DFT results

Bi5SbTe9 (P3m1), neutral tellurium vacancy defect (Vac(Te)) (site 5 of 9), supercell size: 45 atoms, reference: pure elements; r²SCAN+D3(BJ)-ATM+SOC; energy of formation: 1.69 eV
AuSrF4 (I4/mcm), neutral gold-on-strontium antisite defect (Au(Sr)), supercell size: 24 atoms, reference: pure elements; r2SCAN; energy of formation: 9.98 eV
Zr3N2 (Immm), neutral nitrogen vacancy defect (Vac(N)), 35-atom supercell, Zr-rich conditions; PET-MAD-S 1.6 (machine-learned potential); energy of formation: 0.36 eV
La8Ge5Sb (I-4), neutral antimony-on-germanium antisite defect (Sb(Ge)) (site 2 of 2), supercell size: 28 atoms, reference: pure elements; HSE06 (remark: doubtful: it includes the strain energy of another functional's geometry); energy of formation: -0.81 eV
Zr3Ge2SiN8 (Imm2), neutral germanium vacancy defect (Vac(Ge)), supercell size: 28 atoms, reference: pure elements; r2SCAN (remark: doubtful: the cell, or its vacuum, may be too small for this result); energy of formation: 3.02 eV
HfZrSnN (P-6m2), neutral Zr interstitial, 32-atom cell, from the pure elements; PBEsol; energy of formation: 5.86 eV
Sn2Cu4Sc3 (P31m), neutral scandium vacancy defect (Vac(Sc)), supercell size: 27 atoms, reference: pure elements; HSE06 (remark: doubtful: it includes the strain energy of another functional's geometry); energy of formation: 2.54 eV
Ca3Ga3TaSi2O14 (P321), neutral Ta vacancy, Ta-rich; r2SCAN; energy of formation: 15.97 eV
FeNbGe (Amm2), neutral iron vacancy defect (Vac(Fe)), 4e (0.5, 0.13, 0.71), Fe-rich environment; r2SCAN; energy of formation: 0.95 eV
Ga2Fe3Mn3 (Pmmm), neutral iron-on-gallium antisite defect (Fe(Ga)), supercell size: 32 atoms, reference: pure elements; r2SCAN (remark: doubtful); energy of formation: 1.10 eV
IrZr6Te2 (P31m), neutral tellurium vacancy defect (Vac(Te)), supercell size: 27 atoms, reference: pure elements; r2SCAN; energy of formation: 4.36 eV
Pt4Y3Ge6 (P21/m), neutral platinum vacancy defect (Vac(Pt)), 2e (0.65, 0.25, 0.6), Pt-rich environment; r2SCAN; energy of formation: 2.02 eV
SnZr3Te8 (P63mc), neutral interstitial argon atom (Ar(i)), supercell size: 24 atoms, reference: pure elements; HSE06 (remark: doubtful: it includes the strain energy of another functional's geometry); energy of formation: 1.96 eV
YZr3Al8 (P3m1), neutral Zr-on-Al antisite (site 1 of 4), 36-atom cell, from the pure elements; r2SCAN; energy of formation: 1.15 eV
C6O10N10F2 (P21/c), neutral oxygen vacancy defect (Vac(O)), 4e (0.34, 0.54, 0.27), O-rich environment; r²SCAN+rVV10; energy of formation: 1.54 eV
SnTiZrS6 (P3m1), neutral interstitial hydrogen atom (H(i)), supercell size: 36 atoms, reference: pure elements; PET-OMat-S (machine-learned potential) (remark: doubtful: it includes the strain energy of another functional's geometry); energy of formation: 1.39 eV
NbTiZr4N6 (P3m1), neutral titanium vacancy defect (Vac(Ti)), supercell size: 48 atoms, reference: pure elements; PBEsol; energy of formation: 3.32 eV
Cu3Ag5 (P-4m2), neutral silver vacancy defect (Vac(Ag)) (site 3 of 4), 32-atom supercell, Cu-rich conditions; PBEsol; energy of formation: 1.03 eV
ZrTaSi (P4/nmm), neutral Ta vacancy, 24-atom cell, from the pure elements; optPBE-vdW (remark: doubtful: it includes the strain energy of another functional's geometry); energy of formation: 1.84 eV
Pd9AuSn2 (P4/mmm), neutral Sn-on-Pd antisite (site 1 of 4), 24-atom cell, from the pure elements; r²SCAN+D3(BJ)-ATM; energy of formation: -1.58 eV
AlNb3C (Cmcm), neutral aluminum-on-niobium antisite defect (Al(Nb)) (15-fold site), supercell size: 30 atoms, reference: pure elements; PBEsol; energy of formation: 1.36 eV
Fe2Ge3 (P-4c2), neutral iron vacancy defect (Vac(Fe)) (site 3 of 3), 40-atom supercell, Ge-rich conditions; PBEsol; energy of formation: 1.26 eV
orthorhombic lanthanum orthotantalate, neutral tantalum vacancy defect (Vac(Ta)), in the tantalum-rich limit; r2SCAN; energy of formation: 15.13 eV
CdPdLa (P31m), neutral palladium self-interstitial (Pd(i)), supercell size: 27 atoms, reference: pure elements; optPBE-vdW (remark: doubtful: it includes the strain energy of another functional's geometry); energy of formation: 1.01 eV
Bi2MnHf3Sc3 (P-62m), neutral hafnium vacancy defect (Vac(Hf)), supercell size: 27 atoms, reference: pure elements; mBEEF (remark: doubtful: it includes the strain energy of another functional's geometry); energy of formation: 1.88 eV
Mo2WNbC2 (P21), neutral interstitial hydrogen atom (H(i)), supercell size: 24 atoms, reference: pure elements; vdW-DF-C09 (remark: doubtful: it includes the strain energy of another functional's geometry); energy of formation: -0.14 eV
InSc2Y3N6 (P2/m), neutral scandium-on-yttrium antisite defect (Sc(Y)) (site 1 of 2), supercell size: 24 atoms, reference: pure elements; LDA (remark: doubtful: it includes the strain energy of another functional's geometry); energy of formation: -0.15 eV
Al2Cu2PtRhTi2 (P-4m2), neutral rhodium-on-aluminum antisite defect (Rh(Al)), supercell size: 32 atoms, reference: pure elements; HSE06 (remark: doubtful: it includes the strain energy of another functional's geometry); energy of formation: 1.45 eV
InPt3La2Ge4 (P-4m2), neutral germanium-on-platinum antisite defect (Ge(Pt)) (5-fold site), supercell size: 30 atoms, reference: pure elements; optB88-vdW (remark: doubtful: it includes the strain energy of another functional's geometry); energy of formation: 2.18 eV
AlMo3W2N6 (P3m1), neutral tungsten-on-aluminum antisite defect (W(Al)), supercell size: 48 atoms, reference: pure elements; PBEsol; energy of formation: 2.43 eV
GaMn3C (Pm-3m), neutral gallium vacancy defect (Vac(Ga)), in the gallium-rich limit; r2SCAN; energy of formation: 2.07 eV
ordered In0.5Al0.5N (Pmn21), neutral nitrogen vacancy defect (Vac(N)) (site 3 of 4), supercell size: 32 atoms, reference: pure elements; r2SCAN; energy of formation: 4.59 eV